Computed values

Ga<sub>2</sub>ZnPtCa [Imm2] by r²SCAN => d<sub>NN</sub>(Pt–Ga) 2.45 Å, d<sub>NN</sub>(Pt–Zn) 2.56 Å, d<sub>NN</sub>(Ca–Pt) 3.20 Å
C<sub>10</sub>H<sub>8</sub>Cl<sub>2</sub>N<sub>2</sub>O<sub>3</sub>S<sub>2</sub>Sb<sub>2</sub> [P-1] by r²SCAN+rVV10 => d<sub>NN</sub>(H–Cl) 2.56 Å
In<sub>2</sub>PoSe<sub>2</sub> [I4<sub>1</sub>md] by r²SCAN+rVV10 => d<sub>NN</sub>(In–Se) 2.60 Å, d<sub>NN</sub>(In–Po) 2.83 Å
Pb<sub>3</sub>In<sub>5</sub> [P4/mmm] by r²SCAN => shortest In–In bond length 3.28 Å, d<sub>NN</sub>(In–Pb) 3.43 Å, shortest Pb–Pb bond length 3.48 Å
LaBiS [P4/nmm] by r²SCAN+rVV10 => d<sub>NN</sub>(La–S) 2.87 Å, shortest Bi–Bi bond length 3.03 Å
OsSmBa<sub>2</sub>O<sub>6</sub> [Fm-3m] by r²SCAN => d<sub>NN</sub>(Os–O) 1.96 Å, d<sub>NN</sub>(Sm–O) 2.28 Å, d<sub>NN</sub>(Ba–O) 3.00 Å
Zn<sub>15</sub>Pd<sub>2</sub>Y<sub>2</sub> [R-3m] by r²SCAN => shortest Zn–Zn bond length 2.53 Å, d<sub>NN</sub>(Pd–Zn) 2.67 Å, d<sub>NN</sub>(Y–Pd) 2.95 Å
TcKH<sub>2</sub>Br<sub>8</sub> [P-1] by r²SCAN+rVV10 => d<sub>NN</sub>(H–Br) 1.46 Å, d<sub>NN</sub>(Tc–Br) 2.49 Å, d<sub>NN</sub>(K–Br) 3.25 Å
GaAg<sub>3</sub>Sr<sub>4</sub> [Pmm2] by r²SCAN => d<sub>NN</sub>(Ag–Ga) 2.79 Å, shortest Ag–Ag bond length 2.87 Å, d<sub>NN</sub>(Sr–Ag) 3.23 Å, d<sub>NN</sub>(Sr–Ga) 3.27 Å
Ba5PtAu2O [Cmc21] by r²SCAN => d<sub>NN</sub>(Ba–O) 2.39 Å, d<sub>NN</sub>(Ba–Pt) 3.05 Å, d<sub>NN</sub>(Ba–Au) 3.38 Å
La3Rh7Pd2 [R-3m] by r²SCAN => shortest Rh–Rh bond length 2.66 Å, d<sub>NN</sub>(Rh–Pd) 2.69 Å, d<sub>NN</sub>(La–Rh) 3.05 Å, d<sub>NN</sub>(La–Pd) 3.08 Å
Ir<sub>4</sub>BiS<sub>8</sub> [C2/m] by r²SCAN => d<sub>NN</sub>(Ir–S) 2.27 Å, d<sub>NN</sub>(Bi–S) 2.85 Å
Ir<sub>2</sub>CuO<sub>6</sub> [P321] by r²SCAN+U => d<sub>NN</sub>(Ir–O) 1.95 Å, d<sub>NN</sub>(Cu–O) 1.96 Å
CrLi<sub>3</sub>O<sub>4</sub> [Pc] by r²SCAN+U => d<sub>NN</sub>(Cr–O) 1.70 Å, d<sub>NN</sub>(Li–O) 1.93 Å
Ru<sub>5</sub>Hf<sub>2</sub>B<sub>4</sub> [Pbam] by r²SCAN => shortest B–B bond length 1.72 Å, d<sub>NN</sub>(Ru–B) 2.15 Å, d<sub>NN</sub>(Hf–Ru) 2.70 Å
CuFeAtO6 [P42nm] by r²SCAN+U => d<sub>NN</sub>(Fe–O) 1.98 Å, d<sub>NN</sub>(Cu–O) 1.99 Å, d<sub>NN</sub>(At–O) 2.06 Å
Zn<sub>4</sub>NiTi<sub>5</sub> [P4/mmm] by r²SCAN => d<sub>NN</sub>(Ti–Ni) 2.62 Å, d<sub>NN</sub>(Ti–Zn) 2.77 Å
C5H12MgN2O9 [P-1] by r²SCAN+rVV10 => d<sub>NN</sub>(H–O) 0.97 Å, d<sub>NN</sub>(N–H) 1.03 Å, d<sub>NN</sub>(H–C) 1.08 Å, d<sub>NN</sub>(C–O) 1.25 Å, d<sub>NN</sub>(N–C) 1.35 Å, d<sub>NN</sub>(Mg–O) 2.01 Å
ScLa<sub>3</sub>K<sub>4</sub>S<sub>8</sub> [R-3m] by r²SCAN+rVV10 => d<sub>NN</sub>(Sc–S) 2.69 Å, d<sub>NN</sub>(La–S) 2.87 Å, d<sub>NN</sub>(K–S) 3.17 Å
Bi<sub>2</sub>LaFr<sub>3</sub>O<sub>6</sub> [P-3m1] by r²SCAN+rVV10 => d<sub>NN</sub>(Bi–O) 2.05 Å, d<sub>NN</sub>(La–O) 2.42 Å, d<sub>NN</sub>(Fr–O) 3.23 Å
NaOsO2F2 [P21/c] by r²SCAN => d<sub>NN</sub>(Os–O) 1.87 Å, d<sub>NN</sub>(Os–F) 1.99 Å, d<sub>NN</sub>(Na–F) 2.19 Å
ZnMoN2 [P63mc] by r²SCAN => d<sub>NN</sub>(Zn–N) 1.88 Å, d<sub>NN</sub>(Mo–N) 2.07 Å
Mn<sub>4</sub>WTa<sub>3</sub> [Pmmm] by r²SCAN => d<sub>NN</sub>(W–Mn) 2.58 Å, d<sub>NN</sub>(Ta–Mn) 2.61 Å
Zr5FeZn2 [Pbam] by r²SCAN => d<sub>NN</sub>(Zr–Fe) 2.49 Å, d<sub>NN</sub>(Zr–Zn) 2.84 Å